[r²SCAN] SrGaB₂S₅O [P1, No. 1]: mean nearest-neighbour (NN) separation for sulfur = 1.824 angstrom